[r2SCAN+rVV10, averaged at 300 K] Ga4Te7Cl2 in P2/m: average effective mass of holes = 0.66 m₀
[r2SCAN+D4, averaged at 300 K] Ga6P5SCl in Pmn21: average effective mass of holes = 0.36 m₀
[r2SCAN, averaged at 300 K] SrIn2P2 in R-3m: average effective mass of holes = 0.182 m₀
[r2SCAN, averaged at 300 K] MgIn2S4 (magnesium thioindate) in Fd-3m: average effective mass of holes = 1.95 m₀